## CoGaAl [Pnma]
r2SCAN meta-GGA results
N_3d(EF) of Co in states/(eV·Co atom): 0.78
N_4s(EF) of Ga in states/(eV·Ga atom): 0.029
N_4p(EF) of Ga in states/(eV·Ga atom): 0.23
N_3p(EF) of Al in states/(eV·Al atom): 0.19

## hexagonal CoNb4S8 [P6_3/mmc]
r2SCAN meta-GGA results
elastic shear modulus: 57.9 GPa
elastic modulus: 139 GPa
Poisson ratio (ν): 0.20
D_calc: 4.91 g/cm3
hydrostatic bulk modulus: 71.6 GPa
universal elastic anisotropy (AU): 0.61